DFT results

Formula; Case; Method; Median mean free path of heat carriers [nm]; Median v_g of heat-carrying phonons [km s⁻¹]; Median τ_ph (heat carriers) [ps]
CaFe2O4-type strontium yttrate; at a temperature of 600 K; r2SCAN; 8.5; 3.1; 2.6